Calculated properties

formula; space group; system; method; remark; result
HfxZn1−xRh (x = 0.733); Pm-3m; random alloy; r²SCAN; The cell didn't keep the structure that is given, since it was strained by 7%, so its values are those of a distorted form; "mixing energy -105.2 meV/atom; interaction parameter -1.075 eV per shared site; density 12.87 g/cm³; volume above Vegard's law 1.4 %"
Bi2MnTe4 (manganese bismuth telluride); R-3m; -; r2SCAN+rVV10; -; formation energy -0.34 eV per atom
Pb2Te3; C2/c; -; HSE06 + spin-orbit coupling; -; "undoped carriers of each sign (300 K) 4.4e+15 per cm³; undoped carriers of each sign (600 K) 1e+18 per cm³; undoped carriers of each sign (900 K) 9e+18 per cm³"
BaMg2Sb2(0001) [P-3m1] covered by Pr(0001) [P63/mmc]; -; -; r2SCAN+rVV10; this method failed a lab check: work of separation; work of separation 1.46 J/m²
SrSn2F6; C2/c; -; r²SCAN; -; "nearest neighbours (Sn–F) 2.08 Å; nearest neighbours (Sr–F) 2.45 Å"
SnAg4Y3S8; R-3m; -; r²SCAN; -; states at Fermi level with spin-orbit coupling 0.09 per eV per atom
Ni2MgTeO6; P21/c; -; r2SCAN+U; -; distance to the next valence band of its spin 0.00 eV
SnPt6V; P4/mmm; -; r²SCAN; -; net magnetic moment 0.00 μB per atom
Zr2MoO4(PO4)2 (zirconium molybdenum phosphate); Pbcn; -; r²SCAN; -; "hole mass (along a) 9.3 m_e; hole mass (along b) 9.7 m_e; hole mass (along c) 24 m_e"
elpasolite TbNaCs2Cl6; -; electrons; r2SCAN + spin-orbit coupling; -; "Seebeck coefficient at 300 K (doping 1e+18 per cm³) -619 μV/K; Seebeck coefficient at 300 K (doping 1e+19 per cm³) -422 μV/K; Seebeck coefficient at 300 K (doping 1e+20 per cm³) -232 μV/K; Seebeck coefficient at 300 K (doping 1e+21 per cm³) -92 μV/K"
Ag3Pr2CsTe5; Cmcm; -; HSE06; 4f levels left out; "theoretical least direct gap 1.74 eV; theoretical band gap with spin-orbit coupling 1.35 eV; theoretical least direct gap with spin-orbit coupling 1.55 eV"
ScAgBaS3; Pnma; -; r²SCAN; -; volume 23.2 Å³ per atom
scandium orthoaluminate perovskite (121); -; -; band alignment in G0W0 (on r2SCAN's bands); about 0.5 eV less on a face of like energy; "surface ionisation energy by G0W0 9.02 eV; surface electron affinity by G0W0 at the most stable face 1.31 eV"
Y10Si3Se7; C2/m; -; r²SCAN; -; "elastic constant (C11) 138 GPa; elastic constant (C12) 38.0 GPa; elastic constant (C13) 50.9 GPa; elastic constant (C22) 145 GPa; elastic constant (C23) 53.6 GPa; elastic constant (C33) 127 GPa"
Mn2Rh4GaAl; P4/mmm; -; r²SCAN; -; "nearest neighbours (Mn–Rh) 2.60 Å; nearest neighbours (Rh–Al) 2.60 Å; nearest neighbours (Rh–Ga) 2.61 Å"
Zn8SeTe7; Pmm2; applied [100]–[001] shear of +2.4%; HSE06; -; "onset of strong absorption (10 per μm) 3.215 eV; reflectance at 589 nm 24.44 %; refractive index at 589 nm 2.955; refractive index at 193 nm 1.655"
Cs2Bi2ZnSe5; Pnma; -; r2SCAN+rVV10 shifted to the HSE06 gap; -; "refractive index at 589 nm (along a) 2.87; refractive index at 589 nm (along b) 3.25; refractive index at 589 nm (along c) 3.63"
CdHgC4N4Se3S; P1; -; rev-vdW-DF2; -; theoretical smallest direct gap 2.329 eV
Sr2CaPdPt8; R-3m; -; r²SCAN; -; "states at the Fermi level per eV per atom of its element (Sr 4d) 0.12; states at the Fermi level per eV per atom of its element (Ca 3d) 0.10; states at the Fermi level per eV per atom of its element (Pd 4d) 0.38; states at the Fermi level per eV per atom of its element (Pt 5d) 0.73"
Sc3MgCa3Te8; R-3m; -; r2SCAN+rVV10; -; "nearest neighbours (Sc–Te) 2.94 Å; nearest neighbours (Mg–Te) 2.99 Å; nearest neighbours (Ca–Te) 3.11 Å"
SbI2Cl; Imm2; -; r2SCAN+rVV10; -; "mean Bader basin volume (Sb) 22.7 Å³; mean Bader basin volume (I) 47.9 Å³; mean Bader basin volume (Cl) 34.7 Å³"
Ag2P3O9; P63/mcm; -; r²SCAN; -; "resistivity times mean free path along worst axis 200 ×10⁻¹⁶ Ω m²; spin polarisation of current -100 %"
AuGdPbTe3; Cmcm; -; r2SCAN+rVV10; -; "nearest neighbours (Au–Te) 2.77 Å; nearest neighbours (Gd–Te) 3.12 Å; nearest neighbours (Pb–Te) 3.28 Å"
NaCl(100) [Fm-3m] covered by ZrSi2(010) [Cmcm]; -; -; r2SCAN+rVV10; -; shortest distance across 2.80 Å